Calculations on MoNb₆Ti (Cmmm) with DFT-r2SCAN yield a mass density of 8.29 g/cm³.